| formula | symmetry | theory | result |
|---|---|---|---|
| cubic perovskite cesium magnesium trichloride | Pm-3m | PBEsol+D3(BJ) | unit-cell volume (Z = 1) 122.3 Å³ |
| intermetallic Ti3TaIn2 | P-3m1 | DFT-PBEsol | unit-cell volume 106.7 Å³; number of formula units Z 1 |
| Mg2CdZnS4 | P-4m2 | DFT (LDA) | unit-cell volume 175.2 Å³; number of formula units Z 1 |
| Cs2Pt | P63/mmc | optB88-vdW | unit-cell volume 234.7 Å³; number of formula units Z 2 |